First-principles data

## MnCuCl₆ (C2/m)
HSE06 hybrid DFT results
calculated band gap: 1.65 eV